Simulation summary

Q: What does r2SCAN give for Fe$_{2}$Ga$_{2}$Ge$_{3}$ [No. 12]?
A: The formation energy per atom is -0.01 eV atom⁻¹.

Task: estimate the r²SCAN+rVV10 result for P-4m2 InGaSb2(001) [zincblende (100)] on F-43m CdSe(100), fit 3.
Answer: smallest atom-to-atom distance between the two slabs 2.68 Å

Task: estimate the PBEsol result for RbLi2Sb [R-3m] (remark: without LO-TO splitting).
Answer: highest optical phonon frequency at Γ 387 cm⁻¹

Task: estimate the r²SCAN with HSE06 band edges result for a F$_{\mathrm{O}}$ center in BaZn$_{3}$Sn$_{4}$O$_{12}$ [No. 204] (defect formation energy minimized over growth conditions).
Answer: energy of formation for net charge +1 with the electron chemical potential at the VBM -2.04 eV and energy of formation for net charge 0 with the electron chemical potential at the VBM 0.91 eV

Task: estimate the HSE06 + SOC result for the junction between GaAs and ZnSe, pseudomorphic on AlAs(110) (remark: this method failed a lab check: barrier for electrons).
Answer: conduction band lineup (ZnSe measured from GaAs) 0.0739 eV
As measured, the interface of GaAs with ZnSe has a conduction band offset of 0.059 eV (in size, 298 K, transverse acoustoelectric voltage spectroscopy).

Q: What does r2SCAN give for MgPt$_{7}$In$_{2}$P$_{2}$ [No. 139]?
A: The NN Pt–P separation is 2.27 Å, the NN Mg–Pt separation is 2.73 Å and the NN Pt–In separation is 2.79 Å.

Task: estimate the HSE06 result for the In$_{2}$Ga$_{2}$STe$_{5}$(010) surface [No. 8] (slab thickness = 6.2 Å) (remark: doubtful: the cell's symmetry or starting geometry may have kept it from a lower structure).
Answer: distance between the top and bottom atomic planes of the slab 7.214 Å

Task: estimate the r2SCAN result for Y$_{2}$CuO$_{4}$ [No. 64] (remark: without LO-TO splitting).
Answer: highest optical phonon frequency at Γ 622 cm⁻¹

Task: estimate the r²SCAN+rVV10 with HSE06 band edges result for Ge$_{2}$Sb$_{2}$Te$_{5}$(0001)/CaMg$_{2}$N$_{2}$(0001).
Answer: valence band lineup (Ge$_{2}$Sb$_{2}$Te$_{5}$ measured from CaMg$_{2}$N$_{2}$) 0.14 eV and conduction band lineup (Ge$_{2}$Sb$_{2}$Te$_{5}$ measured from CaMg$_{2}$N$_{2}$) -2.83 eV

Q: What does r2SCAN give for the NiCoS$_{4}$(001) surface [No. 14]?
A: The specific surface energy is 0.51 J m⁻².

Q: What does r2SCAN give for SrNiIn5 [P4/mmm]?
A: The imaginary part of the interband dielectric function at 0.5 eV is 57, the imaginary part of the interband dielectric function at 0.75 eV is 48, the imaginary part of the interband dielectric function at 1 eV is 54, the imaginary part of the interband dielectric function at 1.25 eV is 46, the imaginary part of the interband dielectric function at 1.5 eV is 33 and the imaginary part of the interband dielectric function at 2 eV is 26.

Q: What does r²SCAN+rVV10 give for La4BBrCl4 [C2/m]?
A: The DOS at the Fermi level is 0.46 per eV per atom.